Calculated properties

DFT (r2SCAN) gives ScBeLa3S7 (P63) a 50 K vibrational entropy of 36 J/(mol K), a 100 K vibrational entropy of 113 J/(mol K), a 200 K vibrational entropy of 253 J/(mol K), a 298 K vibrational entropy of 355 J/(mol K), a 600 K vibrational entropy of 553 J/(mol K) and a 1000 K vibrational entropy of 703 J/(mol K).
DFT (r2SCAN) gives ZnCd2MgO4 (Imma) a 50 K vibrational entropy of 11.2 J/(mol K), a 100 K vibrational entropy of 48.0 J/(mol K), a 200 K vibrational entropy of 126.4 J/(mol K), a 298 K vibrational entropy of 188.8 J/(mol K), a 600 K vibrational entropy of 316.8 J/(mol K) and a 1000 K vibrational entropy of 416.0 J/(mol K).
r²SCAN+rVV10 gives PtNb2Se2S4 (C2/m) a 50 K vibrational entropy of 25.2 J/(mol K), a 100 K vibrational entropy of 77.4 J/(mol K), a 200 K vibrational entropy of 179.1 J/(mol K), a 298 K vibrational entropy of 254.7 J/(mol K), a 600 K vibrational entropy of 402.3 J/(mol K) and a 1000 K vibrational entropy of 515.7 J/(mol K).
r²SCAN+U gives V2O3 (vanadium trioxide) (C2/c) a 50 K vibrational entropy of 1.5 J/(mol K), a 100 K vibrational entropy of 11.0 J/(mol K), a 200 K vibrational entropy of 43.5 J/(mol K), a 298 K vibrational entropy of 76.0 J/(mol K), a 600 K vibrational entropy of 150.0 J/(mol K) and a 1000 K vibrational entropy of 210.5 J/(mol K). Experiment gives V2O3 (corundum, R-3c) a standard entropy of 23.5 cal/(mol K) (298.15 K).
DFT (r2SCAN) gives Ta3Ge (P42/n) a 50 K vibrational entropy of 14.0 J/(mol K), a 100 K vibrational entropy of 48.0 J/(mol K), a 200 K vibrational entropy of 102.8 J/(mol K), a 298 K vibrational entropy of 139.2 J/(mol K), a 600 K vibrational entropy of 207.2 J/(mol K) and a 1000 K vibrational entropy of 257.6 J/(mol K).
r²SCAN+U predicts that CoMg6O8 (Fm-3m) has a 50 K vibrational entropy of 3 J/(mol K), a 100 K vibrational entropy of 22 J/(mol K), a 200 K vibrational entropy of 106 J/(mol K), a 298 K vibrational entropy of 200 J/(mol K), a 600 K vibrational entropy of 417 J/(mol K) and a 1000 K vibrational entropy of 598 J/(mol K).
DFT (r2SCAN) predicts that La4O4Se2S (Amm2) has a 50 K vibrational entropy of 34 J/(mol K), a 100 K vibrational entropy of 107 J/(mol K), a 200 K vibrational entropy of 234 J/(mol K), a 298 K vibrational entropy of 327 J/(mol K), a 600 K vibrational entropy of 507 J/(mol K) and a 1000 K vibrational entropy of 645 J/(mol K).
r²SCAN+rVV10 predicts that InZnGeAs3 (Cm) has a 50 K vibrational entropy of 29.4 J/(mol K), a 100 K vibrational entropy of 77.4 J/(mol K), a 200 K vibrational entropy of 157.2 J/(mol K), a 298 K vibrational entropy of 211.2 J/(mol K), a 600 K vibrational entropy of 312.6 J/(mol K) and a 1000 K vibrational entropy of 388.2 J/(mol K).
DFT (r2SCAN) predicts that LaC2IO6 (C2/c) has a 50 K vibrational entropy of 22 J/(mol K), a 100 K vibrational entropy of 69 J/(mol K), a 200 K vibrational entropy of 151 J/(mol K), a 298 K vibrational entropy of 211 J/(mol K), a 600 K vibrational entropy of 341 J/(mol K) and a 1000 K vibrational entropy of 454 J/(mol K).
DFT (r2SCAN) gives PtNi3Si4 (P21/m) a 50 K vibrational entropy of 11.2 J/(mol K), a 100 K vibrational entropy of 49.6 J/(mol K), a 200 K vibrational entropy of 133.6 J/(mol K), a 298 K vibrational entropy of 199.2 J/(mol K), a 600 K vibrational entropy of 329.6 J/(mol K) and a 1000 K vibrational entropy of 428.8 J/(mol K).
DFT (r2SCAN) gives ZrZnSr2S5 (Cmc21) a 50 K vibrational entropy of 31.5 J/(mol K), a 100 K vibrational entropy of 97.2 J/(mol K), a 200 K vibrational entropy of 210.6 J/(mol K), a 298 K vibrational entropy of 290.7 J/(mol K), a 600 K vibrational entropy of 441.0 J/(mol K) and a 1000 K vibrational entropy of 554.4 J/(mol K).
DFT (r2SCAN) gives Aurivillius-phase strontium bismuth niobium oxide (SrBi2Nb2O9) (Cmc21) a 50 K vibrational entropy of 34 J/(mol K), a 100 K vibrational entropy of 99 J/(mol K), a 200 K vibrational entropy of 227 J/(mol K), a 298 K vibrational entropy of 329 J/(mol K), a 600 K vibrational entropy of 545 J/(mol K) and a 1000 K vibrational entropy of 715 J/(mol K). In the lab, it shows a standard entropy of 327.2 J/(mol K) (298.15 K, low-temperature heat capacity).
r²SCAN+rVV10 gives Nb3SeI3Br4 (P3m1) a 50 K vibrational entropy of 58 J/(mol K), a 100 K vibrational entropy of 161 J/(mol K), a 200 K vibrational entropy of 315 J/(mol K), a 298 K vibrational entropy of 416 J/(mol K), a 600 K vibrational entropy of 603 J/(mol K) and a 1000 K vibrational entropy of 741 J/(mol K).
DFT (r2SCAN) predicts that Sc2GeSe (R-3m) has a 50 K vibrational entropy of 7.6 J/(mol K), a 100 K vibrational entropy of 35.6 J/(mol K), a 200 K vibrational entropy of 87.6 J/(mol K), a 298 K vibrational entropy of 124.0 J/(mol K), a 600 K vibrational entropy of 191.2 J/(mol K) and a 1000 K vibrational entropy of 241.6 J/(mol K).
DFT (r2SCAN) predicts that BaGaF5 (P212121) has a 50 K vibrational entropy of 18.2 J/(mol K), a 100 K vibrational entropy of 56.7 J/(mol K), a 200 K vibrational entropy of 128.8 J/(mol K), a 298 K vibrational entropy of 184.8 J/(mol K), a 600 K vibrational entropy of 296.1 J/(mol K) and a 1000 K vibrational entropy of 382.9 J/(mol K).
r²SCAN+rVV10 gives CsRb2Au3Sb2 (R-3m) a 50 K vibrational entropy of 125.6 J/(mol K), a 100 K vibrational entropy of 235.2 J/(mol K), a 200 K vibrational entropy of 364.0 J/(mol K), a 298 K vibrational entropy of 441.6 J/(mol K), a 600 K vibrational entropy of 580.0 J/(mol K) and a 1000 K vibrational entropy of 681.6 J/(mol K).
DFT (r2SCAN) gives Cu2Ba2P2Te2O13 (C2/c) a 50 K vibrational entropy of 50 J/(mol K), a 100 K vibrational entropy of 149 J/(mol K), a 200 K vibrational entropy of 323 J/(mol K), a 298 K vibrational entropy of 462 J/(mol K), a 600 K vibrational entropy of 766 J/(mol K) and a 1000 K vibrational entropy of 1016 J/(mol K).
r²SCAN+rVV10 gives Al2TeS2 (I41md) a 50 K vibrational entropy of 18.5 J/(mol K), a 100 K vibrational entropy of 47.5 J/(mol K), a 200 K vibrational entropy of 99.5 J/(mol K), a 298 K vibrational entropy of 139.5 J/(mol K), a 600 K vibrational entropy of 220.0 J/(mol K) and a 1000 K vibrational entropy of 282.0 J/(mol K).
r²SCAN+rVV10 gives K2PtCl4 (potassium chloroplatinite) (P4/mmm) a 50 K vibrational entropy of 41.3 J/(mol K), a 100 K vibrational entropy of 105.0 J/(mol K), a 200 K vibrational entropy of 200.2 J/(mol K), a 298 K vibrational entropy of 263.9 J/(mol K), a 600 K vibrational entropy of 382.2 J/(mol K) and a 1000 K vibrational entropy of 470.4 J/(mol K).
r²SCAN+rVV10 predicts that In2AlAs3 (I-4m2) has a 50 K vibrational entropy of 28.8 J/(mol K), a 100 K vibrational entropy of 75.6 J/(mol K), a 200 K vibrational entropy of 153.0 J/(mol K), a 298 K vibrational entropy of 206.4 J/(mol K), a 600 K vibrational entropy of 306.6 J/(mol K) and a 1000 K vibrational entropy of 382.2 J/(mol K).
DFT (r2SCAN) gives KZn4B3O9 (P2/c) a 50 K vibrational entropy of 39 J/(mol K), a 100 K vibrational entropy of 114 J/(mol K), a 200 K vibrational entropy of 243 J/(mol K), a 298 K vibrational entropy of 347 J/(mol K), a 600 K vibrational entropy of 576 J/(mol K) and a 1000 K vibrational entropy of 772 J/(mol K).
r²SCAN+rVV10 gives CrSe2 (chromium diselenide) (R3m) a 50 K vibrational entropy of 8.1 J/(mol K), a 100 K vibrational entropy of 29.1 J/(mol K), a 200 K vibrational entropy of 66.6 J/(mol K), a 298 K vibrational entropy of 93.0 J/(mol K), a 600 K vibrational entropy of 143.4 J/(mol K) and a 1000 K vibrational entropy of 180.9 J/(mol K).
DFT (r2SCAN) gives Bi2O3 (bismuth trioxide) (P-421c) a 50 K vibrational entropy of 23.0 J/(mol K), a 100 K vibrational entropy of 56.5 J/(mol K), a 200 K vibrational entropy of 110.0 J/(mol K), a 298 K vibrational entropy of 149.5 J/(mol K), a 600 K vibrational entropy of 229.5 J/(mol K) and a 1000 K vibrational entropy of 291.0 J/(mol K). Measurements on Bi2O3 (monoclinic, P21/c) find a standard entropy of 151.5 J/(mol K) (298 K).
DFT (r2SCAN) predicts that Mn2CuGeS4 (I-42m) has a 50 K vibrational entropy of 33.6 J/(mol K), a 100 K vibrational entropy of 92.0 J/(mol K), a 200 K vibrational entropy of 192.0 J/(mol K), a 298 K vibrational entropy of 262.4 J/(mol K), a 600 K vibrational entropy of 396.0 J/(mol K) and a 1000 K vibrational entropy of 496.8 J/(mol K).
DFT (r2SCAN) gives HfMg2O4 (Fd-3m) a 50 K vibrational entropy of 5.6 J/(mol K), a 100 K vibrational entropy of 23.8 J/(mol K), a 200 K vibrational entropy of 73.5 J/(mol K), a 298 K vibrational entropy of 119.7 J/(mol K), a 600 K vibrational entropy of 224.0 J/(mol K) and a 1000 K vibrational entropy of 308.7 J/(mol K).
DFT (r2SCAN) gives ZrTeO5 (C2/c) a 50 K vibrational entropy of 4.9 J/(mol K), a 100 K vibrational entropy of 25.2 J/(mol K), a 200 K vibrational entropy of 76.3 J/(mol K), a 298 K vibrational entropy of 122.5 J/(mol K), a 600 K vibrational entropy of 224.0 J/(mol K) and a 1000 K vibrational entropy of 308.0 J/(mol K).
DFT (r2SCAN) gives TmBi2O4Cl (P4/mmm) a 50 K vibrational entropy of 24.0 J/(mol K), a 100 K vibrational entropy of 72.0 J/(mol K), a 200 K vibrational entropy of 155.2 J/(mol K), a 298 K vibrational entropy of 218.4 J/(mol K), a 600 K vibrational entropy of 345.6 J/(mol K) and a 1000 K vibrational entropy of 444.8 J/(mol K).
DFT (r2SCAN) gives Cs2KIrO6 (Fm-3m) a 50 K vibrational entropy of 49 J/(mol K), a 100 K vibrational entropy of 120 J/(mol K), a 200 K vibrational entropy of 223 J/(mol K), a 298 K vibrational entropy of 298 J/(mol K), a 600 K vibrational entropy of 453 J/(mol K) and a 1000 K vibrational entropy of 575 J/(mol K).
DFT (r2SCAN) predicts that Nb21S8 (I4/m) has a 50 K vibrational entropy of 49 J/(mol K), a 100 K vibrational entropy of 223 J/(mol K), a 200 K vibrational entropy of 566 J/(mol K), a 298 K vibrational entropy of 815 J/(mol K), a 600 K vibrational entropy of 1293 J/(mol K) and a 1000 K vibrational entropy of 1659 J/(mol K).
DFT (r2SCAN) predicts that ScAlO3 (scandium orthoaluminate) (P21/m) has a 50 K vibrational entropy of 1.5 J/(mol K), a 100 K vibrational entropy of 10.0 J/(mol K), a 200 K vibrational entropy of 39.0 J/(mol K), a 298 K vibrational entropy of 68.5 J/(mol K), a 600 K vibrational entropy of 139.5 J/(mol K) and a 1000 K vibrational entropy of 199.0 J/(mol K).
r²SCAN+rVV10 gives GeSiS3 (P21/c) a 50 K vibrational entropy of 16.5 J/(mol K), a 100 K vibrational entropy of 47.0 J/(mol K), a 200 K vibrational entropy of 100.0 J/(mol K), a 298 K vibrational entropy of 140.0 J/(mol K), a 600 K vibrational entropy of 220.0 J/(mol K) and a 1000 K vibrational entropy of 282.0 J/(mol K).
DFT (r2SCAN) gives GaFeTb3S7 (P63) a 50 K vibrational entropy of 42 J/(mol K), a 100 K vibrational entropy of 126 J/(mol K), a 200 K vibrational entropy of 272 J/(mol K), a 298 K vibrational entropy of 378 J/(mol K), a 600 K vibrational entropy of 577 J/(mol K) and a 1000 K vibrational entropy of 728 J/(mol K).